First-principles data

Formula & Space group & Method & Result \\
\hline
SrMnPoO6 & P312 & r2SCAN meta-GGA & largest sphere-integrated spin magnetic moment 2.46 Bohr magnetons \\
MnRhIr2 & P4/mmm & r2SCAN meta-GGA & intraband plasma frequency 5.27 eV; Fermi velocity v_F (rms) 4.00 ×10⁵ m/s; electrical resistivity times electron MFP 7.68 ×10⁻¹⁶ Ω m²; lowest plasma frequency ω_p 5.03 eV; maximum Drude plasma frequency 5.73 eV; resistivity scaling figure of merit ρλ for the best axis 6.83 ×10⁻¹⁶ Ω m² \\
SrPtP2 & Cmcm & r2SCAN meta-GGA & intraband plasma frequency 2.21 eV; Fermi velocity v_F (rms) 4.24 ×10⁵ m/s; electrical resistivity times electron MFP 48.0 ×10⁻¹⁶ Ω m²; lowest plasma frequency ω_p 1.75 eV; maximum Drude plasma frequency 2.46 eV; resistivity scaling figure of merit ρλ for the best axis 42.8 ×10⁻¹⁶ Ω m² \\
wadeite-type Rb2SnSi3O9 & - & HSE06 hybrid DFT & calculated direct band gap 6.28 eV; calculated E_g^SOC 5.94 eV; calculated lowest direct bandgap including spin-orbit interaction 6.28 eV \\
Sc2GeN & R-3m & r2SCAN meta-GGA & 11 component of the elastic stiffness tensor in Voigt notation 241 GPa; 12 component of the elastic stiffness tensor in Voigt notation 68.4 GPa; 13 component of the elastic stiffness tensor in Voigt notation 76.8 GPa; 33 component of the elastic stiffness tensor in Voigt notation 245 GPa; 44 component of the elastic stiffness tensor in Voigt notation 83.5 GPa; 14 component of the elastic stiffness tensor in Voigt notation 23.4 GPa \\
dihafnium silicide (Hf2Si) & Pnma & r2SCAN meta-GGA & mean atomic volume 18.5 Å³/atom \\
cesium lead iodide dibromide (CsPbIBr2) & P4/mbm & r2SCAN meta-GGA & net magnetic moment μ 0.00 μ_B/atom \\
Ca2Nb2SnGe & Cmcm & HISS & density of states N(E) averaged over approximately E_F ± 0.4 eV 0.466 states/eV per atom \\
C2/m SrBi2O4(100) on F-43m CdSe(110) & - & r²SCAN+rVV10 & separation work 0.393 J/m2; minimum atom–atom distance between film and substrate 2.39 angstrom; interface dipole barrier -1.78 eV \\
CsAt2F & P4/mmm & r²SCAN+rVV10 shifted to the HSE06 gap & calculated energy difference ΔE (absorption onset minus band gap) 1.46 eV; photon energy at which the direct absorption coefficient reaches 10 μm⁻¹ 3.36 eV \\
C10H15LiO2S & P-1 & r²SCAN+rVV10 & hole effective mass m_h* at 7° from [010] 24 m_e; hole mass along an axis tilted 22° from [111] 43 m_e \\
NaAlSe2 & C2/c & r2SCAN meta-GGA & effective mass of electrons 0.25 m_e \\